[r2SCAN] tetragonal ZnPt4Mg3 (I4/mmm): bulk elastic modulus = 151 GPa
[r2SCAN] orthorhombic WAlGdO6 (Pna21): bulk elastic modulus = 189 GPa